We ran r²SCAN+rVV10 on BaYAgTe<sub>2</sub>Se in Cmcm and found that its formation energy relative to the convex hull is 8 meV atom⁻¹, its cohesive energy (E<sub>coh</sub>) is 4.51 eV per atom, its volumetric mass density is 6.16 g cm⁻³ and its formation energy per atom including spin-orbit coupling is -1.601 eV per atom. We ran r²SCAN+rVV10 on C<sub>16</sub>H<sub>18</sub>Cs<sub>2</sub>N<sub>4</sub>O<sub>12</sub>V<sub>2</sub> in P-1 and found that its formation energy relative to the convex hull is 184 meV atom⁻¹, its cohesive energy (E<sub>coh</sub>) is 4.99 eV per atom and its volumetric mass density is 2.34 g cm⁻³. We ran r²SCAN+U+rVV10 on K<sub>2</sub>VBr<sub>2</sub>Cl<sub>4</sub> in I4/m and found that its formation energy relative to the convex hull is 12 meV atom⁻¹ and its volumetric mass density is 3.00 g cm⁻³. When Na<sub>4</sub>CuPoO<sub>6</sub> in C2/c is calculated with r²SCAN+U, the formation energy relative to the convex hull is 0.0 meV atom⁻¹, the volumetric mass density is 5.17 g cm⁻³ and the formation energy per atom including spin-orbit coupling is -1.403 eV per atom. When K2SrCdBi2 in Pmc21 is calculated with r²SCAN+rVV10, the formation energy relative to the convex hull is 0.0 meV atom⁻¹, the cohesive energy (E<sub>coh</sub>) is 2.39 eV per atom, the volumetric mass density is 5.52 g cm⁻³ and the formation energy per atom including spin-orbit coupling is -0.675 eV per atom. When Sr6Co(CN2)2N3 in P21212 is calculated with r²SCAN, the formation energy relative to the convex hull is 0.0 meV atom⁻¹, the cohesive energy (E<sub>coh</sub>) is 4.88 eV per atom and the volumetric mass density is 4.23 g cm⁻³. We ran r²SCAN on CuBSe<sub>2</sub> in Pna2<sub>1</sub> and found that its formation energy relative to the convex hull is 44 meV atom⁻¹, its cohesive energy (E<sub>coh</sub>) is 3.97 eV per atom and its volumetric mass density is 5.69 g cm⁻³. When Cs<sub>2</sub>(AsF<sub>6</sub>)F<sub>2</sub> in C2/m is calculated with r²SCAN, the formation energy relative to the convex hull is 47 meV atom⁻¹, the cohesive energy (E<sub>coh</sub>) is 3.47 eV per atom and the volumetric mass density is 3.34 g cm⁻³. We ran r²SCAN on BaW<sub>2</sub>TeO<sub>9</sub> in P2<sub>1</sub> and found that its formation energy relative to the convex hull is 8 meV atom⁻¹, its cohesive energy (E<sub>coh</sub>) is 5.81 eV per atom, its volumetric mass density is 7.02 g cm⁻³ and its formation energy per atom including spin-orbit coupling is -2.268 eV per atom. When Np<sub>2</sub>H<sub>2</sub>Br<sub>3</sub>Cl in P3m1 is calculated with r²SCAN+rVV10, the formation energy relative to the convex hull is 0.0 meV atom⁻¹, the cohesive energy (E<sub>coh</sub>) is 4.17 eV per atom, the volumetric mass density is 6.74 g cm⁻³ and the formation energy per atom including spin-orbit coupling is -1.580 eV per atom. When KTl<sub>2</sub>AcBr<sub>6</sub> in P2<sub>1</sub>/c is calculated with r²SCAN+rVV10, the formation energy relative to the convex hull is 65 meV atom⁻¹, the cohesive energy (E<sub>coh</sub>) is 3.52 eV per atom, the volumetric mass density is 5.18 g cm⁻³ and the formation energy per atom including spin-orbit coupling is -1.643 eV per atom. When Y<sub>2</sub>RuO<sub>6</sub> in P2<sub>1</sub>/c is calculated with r²SCAN, the formation energy relative to the convex hull is 85 meV atom⁻¹, the cohesive energy (E<sub>coh</sub>) is 6.06 eV per atom and the volumetric mass density is 5.41 g cm⁻³. We ran r²SCAN+rVV10 on BeIBr in Ima2 and found that its formation energy relative to the convex hull is 17 meV atom⁻¹, its cohesive energy (E<sub>coh</sub>) is 3.15 eV per atom, its volumetric mass density is 3.86 g cm⁻³ and its formation energy per atom including spin-orbit coupling is -0.864 eV per atom. We ran r²SCAN on Cu<sub>2</sub>GaAsSe<sub>4</sub> in I-42m and found that its formation energy relative to the convex hull is 114 meV atom⁻¹, its cohesive energy (E<sub>coh</sub>) is 3.21 eV per atom and its volumetric mass density is 5.29 g cm⁻³. When SrMgSbI in R-3m is calculated with r²SCAN+rVV10, the formation energy relative to the convex hull is 8 meV atom⁻¹, the cohesive energy (E<sub>coh</sub>) is 3.31 eV per atom, the volumetric mass density is 4.20 g cm⁻³ and the formation energy per atom including spin-orbit coupling is -1.296 eV per atom. When Cu<sub>2</sub>Co(AsO<sub>4</sub>)<sub>2</sub> in P-1 is calculated with r²SCAN+U, the formation energy relative to the convex hull is 32 meV atom⁻¹ and the volumetric mass density is 4.98 g cm⁻³. When Ca<sub>2</sub>AuO<sub>2</sub>Cl in R-3m is calculated with r²SCAN, the formation energy relative to the convex hull is 0.0 meV atom⁻¹, the cohesive energy (E<sub>coh</sub>) is 4.79 eV per atom, the volumetric mass density is 5.05 g cm⁻³ and the formation energy per atom including spin-orbit coupling is -2.360 eV per atom. We ran r²SCAN+U on Ca<sub>3</sub>CoRhO<sub>6</sub> in C2/c and found that its formation energy relative to the convex hull is 20 meV atom⁻¹ and its volumetric mass density is 4.81 g cm⁻³. When C<sub>13</sub>H<sub>7</sub>F<sub>4</sub>N in P2<sub>1</sub> is calculated with r²SCAN+rVV10, the formation energy relative to the convex hull is 361 meV atom⁻¹, the cohesive energy (E<sub>coh</sub>) is 5.29 eV per atom and the volumetric mass density is 1.68 g cm⁻³. When Li<sub>7</sub>H<sub>5</sub>O in Cmcm is calculated with r²SCAN, the formation energy relative to the convex hull is 46 meV atom⁻¹, the cohesive energy (E<sub>coh</sub>) is 2.74 eV per atom and the volumetric mass density is 1.09 g cm⁻³. We ran r²SCAN+rVV10 on Cs<sub>2</sub>ZnAt<sub>4</sub> in P2<sub>1</sub>/m and found that its formation energy relative to the convex hull is 0.0 meV atom⁻¹, its volumetric mass density is 5.77 g cm⁻³ and its formation energy per atom including spin-orbit coupling is -1.042 eV per atom. When orthorhombic Sb<sub>2</sub>Se<sub>3</sub> in Pnma is calculated with r²SCAN+rVV10, the formation energy relative to the convex hull is 67 meV atom⁻¹, the cohesive energy (E<sub>coh</sub>) is 2.96 eV per atom, the volumetric mass density is 5.35 g cm⁻³ and the formation energy per atom including spin-orbit coupling is -0.217 eV per atom. Experiment gives it a cohesive energy of 2.82 eV per atom (heats of formation), a density of 5.81 g/cm³ (300 K) and a formation enthalpy of -127.6 kJ/mol (orthorhombic, 298 K). When K<sub>3</sub>BiBr<sub>6</sub> in P2<sub>1</sub>/c is calculated with r²SCAN+rVV10, the formation energy relative to the convex hull is 17 meV atom⁻¹, the cohesive energy (E<sub>coh</sub>) is 2.96 eV per atom, the volumetric mass density is 3.80 g cm⁻³ and the formation energy per atom including spin-orbit coupling is -1.497 eV per atom. When Mg<sub>2</sub>NiO<sub>3</sub> in C2/m is calculated with r²SCAN+U, the formation energy relative to the convex hull is 7 meV atom⁻¹ and the volumetric mass density is 4.66 g cm⁻³. When ZnF6 in P-1 is calculated with r²SCAN+rVV10, the formation energy relative to the convex hull is 125 meV atom⁻¹, the cohesive energy (E<sub>coh</sub>) is 2.05 eV per atom and the volumetric mass density is 3.40 g cm⁻³. When Zn<sub>2</sub>GeTe<sub>4</sub> in I-42m is calculated with r²SCAN+rVV10, the formation energy relative to the convex hull is 17 meV atom⁻¹, the cohesive energy (E<sub>coh</sub>) is 2.80 eV per atom, the volumetric mass density is 5.60 g cm⁻³ and the formation energy per atom including spin-orbit coupling is -0.302 eV per atom. We ran r²SCAN+U on Co<sub>2</sub>O(AsO<sub>4</sub>) in Pnnm and found that its formation energy relative to the convex hull is 68 meV atom⁻¹ and its volumetric mass density is 4.40 g cm⁻³. We ran r²SCAN on Rb5Tl3O in Cmcm and found that its formation energy relative to the convex hull is 0.0 meV atom⁻¹, its cohesive energy (E<sub>coh</sub>) is 1.91 eV per atom, its volumetric mass density is 5.15 g cm⁻³ and its formation energy per atom including spin-orbit coupling is -0.512 eV per atom. We ran r²SCAN+rVV10 on YAgMgTe<sub>3</sub> in P2<sub>1</sub>/m and found that its formation energy relative to the convex hull is 47 meV atom⁻¹, its cohesive energy (E<sub>coh</sub>) is 3.83 eV per atom, its volumetric mass density is 6.16 g cm⁻³ and its formation energy per atom including spin-orbit coupling is -1.010 eV per atom. We ran r²SCAN on UPt<sub>4</sub>Au in F-43m and found that its formation energy relative to the convex hull is 0.0 meV atom⁻¹, its cohesive energy (E<sub>coh</sub>) is 5.95 eV per atom, its volumetric mass density is 18.83 g cm⁻³ and its formation energy per atom including spin-orbit coupling is -0.663 eV per atom. We ran r²SCAN+rVV10 on Tl<sub>3</sub>LaPr<sub>2</sub>Te<sub>6</sub> in C2/m (remark: 4f levels left out) and found that its formation energy relative to the convex hull is 0.0 meV atom⁻¹, its volumetric mass density is 6.79 g cm⁻³ and its formation energy per atom including spin-orbit coupling is -1.239 eV per atom. When C<sub>6</sub>H<sub>10</sub>Cl<sub>6</sub>N<sub>4</sub>Sn in P2<sub>1</sub>/c is calculated with r²SCAN+rVV10, the formation energy relative to the convex hull is 141 meV atom⁻¹, the cohesive energy (E<sub>coh</sub>) is 4.19 eV per atom, the volumetric mass density is 2.17 g cm⁻³ and the formation energy per atom including spin-orbit coupling is -0.476 eV per atom.